Computed values

Ge2P2S6 (space group Pc), substitutional Br on the S site (Br_S), 2a position (0.97, 0.23, 0.55), optimal growth conditions for forming this defect / r2SCAN+rVV10 with HSE06 band edges / formation energy with Fermi level at valence band top (charge +1): 0.04 eV / formation energy with Fermi level at valence band top (charge -1): 2.78 eV
I-Cu2WS4 (space group I-42m), interstitial S (S_i) / r2SCAN+rVV10 with HSE06 band edges / zero phonon line (electron capture at charge +1): 1.85 eV / relaxation energy (electron capture at charge +1): 0.06 eV / emission peak if radiative (electron capture at charge +1): 1.79 eV / emission width at 300 K (electron capture at charge +1): 0.13 eV
Zn4N (space group Pm-3m) / DFT-PBEsol (remark: without LO-TO splitting) / top optical phonon: 428 cm⁻¹
EuNpN3 (space group Imma) / DFT-r2SCAN / states at Fermi level with spin-orbit coupling: 1.15 per eV per atom
Ba3Al2P4 (space group C2/c) / r2SCAN+rVV10 / field gradient Vzz (Al): -0.30 ×10²¹ V/m² / field gradient's asymmetry (Al): 0.63 / quadrupole coupling size (Al): 1.07 MHz / highest NQR line (Al): 0.300 MHz
UFe2Si2 (space group I4/mmm) / DFT-r2SCAN / mean interband ε2 from 800 to 2500 nm: 32
half-Heusler TiCoSb (space group F-43m) / DFT-r2SCAN / vibrational free energy (50 K): 39 meV/atom / vibrational free energy (100 K): 37 meV/atom / vibrational free energy (200 K): 23 meV/atom / vibrational free energy (298 K): 0.0 meV/atom / vibrational free energy (600 K): -114 meV/atom / vibrational free energy (1000 K): -325 meV/atom
pyrite-type PdSe2 / DFT-r2SCAN / states at the Fermi level per eV per atom of its element (Pd 4d): 0.67 / states at the Fermi level per eV per atom of its element (Se 4p): 0.50